Computed values

| crystal | functional | remark | result |
|---|---|---|---|
| a-HfO$_{0.819}$N$_{0.787}$ | r2SCAN+rVV10 | a learned potential made the glass | average Born effective charge of Hf 4.91 e; average Born effective charge of N -3.36 e; average Born effective charge of O -2.76 e |
| amorphous As27Sb23Se50 | r2SCAN+rVV10 | a learned potential made the glass | average Born effective charge of As 0.81 e; average Born effective charge of Sb 2.99 e; average Born effective charge of Se -1.76 e |
| a-Al$_{0.5}$Si$_{0.5}$O$_{1.597}$N$_{0.102}$ | r2SCAN+rVV10 | a learned potential made the glass | average Born effective charge of Al 2.72 e; average Born effective charge of N -2.04 e; average Born effective charge of O -1.72 e; average Born effective charge of Si 3.19 e |
| amorphous La95Sc5 oxynitride with 19% N | r2SCAN+rVV10 | a learned potential made the glass | average Born effective charge of La 3.96 e; average Born effective charge of N -3.39 e; average Born effective charge of O -2.73 e; average Born effective charge of Sc 3.11 e |
| amorphous 38.4SnO$_2$·18.5Ga$_2$O$_3$·18.5In$_2$O$_3$·24.7ZnO | r2SCAN+rVV10 | a learned potential made the glass | average Born effective charge of Ga 2.97 e; average Born effective charge of In 3.28 e; average Born effective charge of O -2.07 e; average Born effective charge of Sn 4.00 e; average Born effective charge of Zn 2.20 e |
| a-Si$_{0.42}$Al$_{0.23}$Zr$_{0.23}$Sr$_{0.12}$O$_{0.81}$N$_{0.637}$ | r2SCAN+rVV10 | a learned potential made the glass | average Born effective charge of Al 2.76 e; average Born effective charge of N -2.49 e; average Born effective charge of O -2.12 e; average Born effective charge of Si 3.18 e; average Born effective charge of Sr 2.60 e; average Born effective charge of Zr 4.39 e |